Computed values

At the r²SCAN+U+rVV10 level, Mn2FeCl6 [C2/m] shows a mass density of 3.12 g cm⁻³ and an energy relative to competing phases of 1 meV per atom.

At the r²SCAN level, CdAs2O6 [P-31m] shows a mass density of 5.97 g cm⁻³, an energy relative to competing phases of -70 meV per atom and an E_coh of 4.06 eV/atom.

At the r²SCAN level, ReV₂O₆ [P4₂/mnm] shows a mass density of 6.86 g cm⁻³, an energy relative to competing phases of 10 meV per atom, an E_coh of 6.07 eV/atom and a density of states at the Fermi energy of 0.34 per eV per atom.

According to PBEsol, BiCs [P4/mmm] has a mass density of 7.467 g cm⁻³, an avg. NN distance rNN of 3.528 angstrom, a unit cell dimension a of 3.528 angstrom, a lattice parameter c of 6.107 angstrom and a mean bond length between the Cs site and its 12 nearest neighbours of 3.805 angstrom.